ClO₃Rb (R3m) by DFT (r2SCAN) => Bader volume averaged over Rb sites 26.1 Å³, Bader volume averaged over Cl sites 11.1 Å³, Bader volume averaged over O sites 16.4 Å³
Pd2V3TeS6 (P-62m) by DFT (r2SCAN) => Bader volume averaged over Pd sites 19.2 Å³, Bader volume averaged over V sites 8.9 Å³, Bader volume averaged over Te sites 25.4 Å³, Bader volume averaged over S sites 18.3 Å³
STe₂Y₃ (P3̄m1) by r²SCAN+rVV10 => Bader volume averaged over Y sites 16.7 Å³, Bader volume averaged over Te sites 39.3 Å³, Bader volume averaged over S sites 28.0 Å³
I₈NaPu₂Rb (P2/m) by r²SCAN+U => Bader volume averaged over Rb sites 29.9 Å³, Bader volume averaged over Na sites 11.3 Å³, Bader volume averaged over Pu sites 23.5 Å³, Bader volume averaged over I sites 57.1 Å³
BS₅Sc₆ (C2/m) by DFT (r2SCAN) => Bader volume averaged over Sc sites 10.6 Å³, Bader volume averaged over B sites 21.4 Å³, Bader volume averaged over S sites 24.7 Å³
GeSe₂Sn (Pmc2₁) by r²SCAN+rVV10 => Bader volume averaged over Sn sites 23.5 Å³, Bader volume averaged over Ge sites 20.4 Å³, Bader volume averaged over Se sites 28.7 Å³
Ag₂O₇Se₂ (P2₁/c) by DFT (r2SCAN) => Bader volume averaged over Ag sites 19.4 Å³, Bader volume averaged over Se sites 8.7 Å³, Bader volume averaged over O sites 15.7 Å³
Cs₃H₆Mn (Fm3̄m) by DFT (r2SCAN) => Bader volume averaged over Cs sites 37.6 Å³, Bader volume averaged over Mn sites 11.7 Å³, Bader volume averaged over H sites 12.6 Å³
AsK₂Mg₂Sb (P4mm) by r²SCAN+rVV10 => Bader volume averaged over K sites 23.7 Å³, Bader volume averaged over Mg sites 7.3 Å³, Bader volume averaged over Sb sites 58.5 Å³, Bader volume averaged over As sites 52.4 Å³
Ba2MgGa7 (P-4m2) by DFT (r2SCAN) => Bader volume averaged over Ba sites 26.6 Å³, Bader volume averaged over Mg sites 8.0 Å³, Bader volume averaged over Ga sites 24.1 Å³
GaNi₃ (I4/mmm) by DFT (r2SCAN) => Bader volume averaged over Ni sites 11.1 Å³, Bader volume averaged over Ga sites 11.1 Å³
AsHgPd₅ (P4/mmm) by DFT (r2SCAN) => Bader volume averaged over Pd sites 16.5 Å³, Bader volume averaged over Hg sites 17.8 Å³, Bader volume averaged over As sites 13.9 Å³
As₂Ge₂NbTa (P4mm) by DFT (r2SCAN) => Bader volume averaged over Ta sites 14.1 Å³, Bader volume averaged over Nb sites 13.9 Å³, Bader volume averaged over Ge sites 16.6 Å³, Bader volume averaged over As sites 20.3 Å³
Li₁₄O₁₄Pb₃Rb₂ (Immm) by DFT (r2SCAN) => Bader volume averaged over Rb sites 25.2 Å³, Bader volume averaged over Li sites 3.0 Å³, Bader volume averaged over Pb sites 14.0 Å³, Bader volume averaged over O sites 17.0 Å³
PbCdMnF6 (P-31c) by r²SCAN+U => Bader volume averaged over Pb sites 22.7 Å³, Bader volume averaged over Cd sites 14.7 Å³, Bader volume averaged over Mn sites 10.0 Å³, Bader volume averaged over F sites 16.2 Å³
GeIr₂SiSr (I4mm) by DFT (r2SCAN) => Bader volume averaged over Sr sites 17.1 Å³, Bader volume averaged over Ir sites 22.2 Å³, Bader volume averaged over Ge sites 17.5 Å³, Bader volume averaged over Si sites 13.1 Å³